Computed values

rhodium trifluoride (space group R-3c, rhombohedral) by DFT-r2SCAN => Froehlich coupling parameter of the electron polaron 0.923, binding energy of the electron polaron 69 meV, electron effective mass including polaronic renormalisation 3.8 mₑ, dimensionless Fröhlich hole–phonon coupling constant 0.838, polaron binding energy for holes 63 meV, polaronic hole mass 3.5 mₑ
LaIn2AlSe6 (space group C2/c, monoclinic) by r²SCAN+rVV10 shifted to the HSE06 gap => computed onset energy in excess of the band gap E_g 0.10 eV, direct-transition absorption onset at α = 10 × 10⁴ cm⁻¹ 2.64 eV, direct absorption coefficient at 589 nm 0.00 per μm, ideal solar cell efficiency for a 0.5 μm thick absorber with direct absorption only 16.8 %
Ba2PdIn2 (space group C2/m, monoclinic) by DFT-r2SCAN => average QTAIM atomic volume of Ba 31.6 Å^3, average QTAIM atomic volume of Pd 29.1 Å^3, average QTAIM atomic volume of In 37.0 Å^3
Ge2VF8 (space group P-1, triclinic) by r²SCAN+U+rVV10 => net magnetic moment μ 0.00 μ_B/atom
amorphous Si56Al22B22 oxynitride with 22% N by r²SCAN+rVV10 (remark: a learned potential made the glass) => P-wave velocity V_P 6.87 km s⁻¹, transverse sound velocity 3.94 km s⁻¹
TiVSiO5 (space group C2/c) by r²SCAN+U => shear modulus 101 GPa, Young modulus 256 GPa
Ca2Ag4In3 (space group P-3m1, trigonal) by DFT-r2SCAN => CIELAB lightness L* 88, CIE a* 0.00, b* 3, chroma C* 3
In3Ga8Sn (space group R3m, rhombohedral) by DFT-r2SCAN => Fermi-level density of states 0.45 per eV per atom